When trigonal Pb<sub>2</sub>SnS<sub>3</sub> (space group #164) is calculated with DFT-PBE, the unit cell volume is 158.5 Å³ and the number of atoms in the cell is 6.
When trigonal Hf<sub>2</sub>Zr<sub>2</sub>CN<sub>3</sub> (space group #164) is calculated with DFT-PBEsol, the conventional cell volume (Z = 1) is 94.44 Å³.
When rhombohedral Sc<sub>2</sub>PtPdBi<sub>2</sub> (space group #160) is calculated with SevenNet-0 (machine-learned potential), the unit cell volume (hexagonal axes, 18 atoms) is 417.5 Å³.
We ran PET-OMAD-S+D3(BJ) (machine-learned potential) on Ag2LiSbS4 (space group I-42m) and found that its unit-cell volume is 349.7 Å³ and its number of formula units Z is 2.
When Ta2AlC (space group R3m) is calculated with DFT-PBEsol, the unit cell volume (hexagonal axes) is 169.4 Å³, the number of formula units Z is 3 and the volume per atom is 14.12 Å³.
We ran DFT (r2SCAN) on triclinic Li<sub>2</sub>Mg<sub>2</sub>Ag<sub>5</sub> (space group #2) and found that its cell volume is 155.1 Å³ and its number of atoms in the cell is 9.
When tetragonal HfPd (space group #129) is calculated with hybrid DFT (HSE06), the conventional cell volume (4 atoms) is 73.28 Å³ and the volume per atom is 18.32 Å³.
When trigonal Ga<sub>2</sub>NP (space group #156) is calculated with r²SCAN+rVV10, the conventional cell volume (8 atoms) is 123.7 Å³ and the volume per atom is 15.46 Å³.
We ran hybrid DFT (HSE06) on monoclinic LaSbS<sub>2</sub>Br<sub>2</sub> (space group #14) and found that its unit-cell volume (48 atoms) is 1471 Å³.
We ran DFT (r2SCAN) on orthorhombic SrHf<sub>4</sub>N<sub>6</sub> (space group #63) and found that its unit-cell volume is 574.6 Å³ and its number of atoms in the cell is 44.
When rhombohedral Pt<sub>3</sub>Au<sub>2</sub> (space group #166) is calculated with DFT (r2SCAN), the cell volume V (hexagonal axes, Z = 3) is 242.2 Å³ and the volume per atom is 16.14 Å³.
When tetragonal Sc<sub>2</sub>HfWO (space group #123) is calculated with CHGNet 0.3.0 (machine-learned potential), the unit cell volume is 86.33 Å³ and the number of formula units Z is 1.